According to rVV10, trigonal ZrSn2Se4Te2 [P3m1, trigonal] has a min. optical phonon freq. at Γ (imag. as negative) of 15.21 cm^-1.

According to HSE06+D3(BJ), triclinic C2H8ClNOPb [P-1, triclinic] has a min. optical phonon freq. at Γ (imag. as negative) of 24.66 cm^-1.

According to HSE06, monoclinic K2Zn3(SeO3)4 [C2/c, monoclinic] has a calculated E_g^dir of 5.68 eV and a calculated band-gap energy (incl. SOC) of 5.68 eV.

At the r²SCAN level, monoclinic Ba3Zn2Sn2 [C2/m, monoclinic] shows a Ba 5d projected DOS at the Fermi level (states/eV per Ba atom) of 0.55, a Zn 3d projected DOS at the Fermi level (states/eV per Zn atom) of 0.004, a Sn 5s projected DOS at the Fermi level (states/eV per Sn atom) of 0.031 and a Sn 5p projected DOS at the Fermi level (states/eV per Sn atom) of 0.41.

According to r²SCAN, monoclinic Sr2Pd2Pb [C2/c, monoclinic] has a C_abs/V of a small sphere in water (400–700 nm) of 27 μm²/μm³ and a C_abs/V of a small sphere in water (700–1350 nm) of 6.5 μm²/μm³.

At the MACE-MPA-0 (machine-learned potential) level, monoclinic La6As2SbBi2P [C2/m, monoclinic] shows a modulus of rigidity (Hill average) of 33.64 GPa, a Young's modulus E in the Hill approximation of 83.30 GPa, an ω_max(Γ) of the simulation cell of 193.2 cm^-1, a ΔE_mix vs. C2/m La6As2SbBi3 and C2/m La6As2SbP3 of 13.38 meV atom⁻¹, a polycrystalline Poisson's ratio ν (Hill average) of 0.238 and a polycrystalline longitudinal sound velocity of 3.849 km/s.

At the r2SCAN+rVV10 level, monoclinic CeAgBr4 [P2/m, monoclinic] shows an Ag–Br nearest-neighbor distance of 2.87 Å and a Ce–Br nearest-neighbor distance of 2.87 Å.

According to r2SCAN with HSE06 band edges, a Co contact on O-terminated diamond (110) (remark: this method failed its lab check) has an electron injection barrier of 3.84 eV and a hole injection barrier of 1.46 eV.

At the r2SCAN + SOC level, p-type carriers in stannite Cu2ZnGeS4 (remark: The undoped crystal's own electrons and holes change the coefficient by 10 μV/K or more up to 10¹⁹ per cm³ at 900 K, and the second set's often at heavier doping and lower temperature too. Those values hang on the gap, and on giving electrons and holes the same relaxation time. r2SCAN usually makes a gap too narrow. HSE06 gives these bands a gap of 1.64 eV) shows a thermoelectric power at 300 K and a carrier density of 1e+18 cm⁻³ of 544 μV/K, a thermoelectric power at 300 K and a carrier density of 1e+19 cm⁻³ of 349 μV/K, a thermoelectric power at 300 K and a carrier density of 1e+20 cm⁻³ of 173 μV/K and a thermoelectric power at 300 K and a carrier density of 1e+21 cm⁻³ of 68 μV/K.

According to r²SCAN, orthorhombic La2WO6 [P212121, orthorhombic] has a conduction-band effective mass along a of 4.2 m0, a m_e*[010] of 20 m0 and an electron effective mass m_e* along the c direction of 28 m0.

According to PBEsol, monoclinic Fr6H2Br3F [Cm, monoclinic] has a formation enthalpy of -1.34 eV/atom.

At the HSEsol level, monoclinic Cu2HgSnTe3S [Cm, monoclinic] shows a magnetization M of 0.00 μB/atom.

At the r2SCAN+rVV10 level, a (10-10) slab of hexagonal MnTe (outermost layer Te, subsurface 2 Mn) shows a surface energy per unit area of 0.62 J/m2.

According to r²SCAN, SrHfO3 [Pnma] (at 600 K) has a cubic anharmonic force as a percentage of the harmonic force at classical thermal displacements of 20, a percentage contribution of four-phonon processes to the scattering of heat-carrying phonons of 18 and a coherence contribution to lattice thermal conductivity in percent of 28.

At the MS-PBEl level, tetragonal Ti8Fe2ZnCd [I4/mmm, tetragonal] shows an electronic density of states near the Fermi level (within about 0.4 eV) of 0.719 states/eV per atom.

According to r2SCAN+U, triclinic Ag3CuF6 [P-1, triclinic] has a mean atoms-in-molecules (AIM) charge on Ag of 0.93 e, a mean atoms-in-molecules (AIM) charge on Cu of 1.45 e and a mean atoms-in-molecules (AIM) charge on F of -0.71 e.

At the r²SCAN level, rhombohedral BiScIn2O6 [R3, rhombohedral] shows a bulk-to-shear modulus ratio of 2.72, a longitudinal speed of sound of 5.69 km/s, a v_t of 2.83 km/s, a mean sound speed of 3.17 km/s, a Debye temperature of 399 K and a minimum lattice thermal conductivity κ_min of 1.1 W/m·K.

According to r²SCAN, orthorhombic Ca3SeS2 [Immm, orthorhombic] has a formation enthalpy of -2.41 eV/atom.

According to r2SCAN with HSE06 band edges, a Si_V center in triclinic Sr2BiV3O11 [P-1, triclinic] (site 2i at 0.37 0.58 0.24) (remark: further charges may be stable) has a 0–0 transition energy for electron capture starting from charge state 0 of 2.79 eV, a lattice relaxation energy for electron capture by the 0 charge state of 1.25 eV, a mean phonon energy of the q → q − 1 electron-capture transition with q = 0 of 63 meV, a classical electron capture barrier for charge state 0 of 0.47 eV, an emission maximum assuming radiative electron capture by a center of charge 0 of 1.54 eV and an emission FWHM at 300 K for electron capture in charge state 0 of 0.72 eV.

According to r2SCAN+U, TlCrAsO6 [C2] (remark: the magnetic order is undecided) has a magnetization M of 0.22 μB/atom.

At the r2SCAN+rVV10 level, amorphous Ta80Al12Nb8 oxide (remark: a learned potential made the glass) shows a harmonic phonon specific heat at 500 K of 0.380 J/g·K and a harmonic phonon specific heat at 600 K of 0.395 J/g·K.

According to r2SCAN+U+rVV10 shifted to the HSE06 gap, monoclinic NaMnICl2 [P21/m, monoclinic] has an optical absorption edge at 1 μm⁻¹ (direct transitions only) of 4.60 eV, a calculated onset–gap separation (E_onset − E_gap) of 0.20 eV, an optical absorption edge at 10 μm⁻¹ (direct transitions only) of 4.92 eV, a direct contribution to the absorption coefficient at 589 nm of 0.00 per μm and an ideal solar cell efficiency for a 0.5 μm thick absorber with direct absorption only of 0.0 %.

According to r²SCAN, orthorhombic ScNiAl3 [Pnma, orthorhombic] has a formation enthalpy of -0.58 eV/atom.

According to r2SCAN+U, GdMoO4 [I41/amd] has a magnetization M of 0.00 μB/atom.